[r²SCAN+rVV10] Al4In2Mn3Te7Se5 (Pmm2): cell volume per atom = 29.7 Å³/atom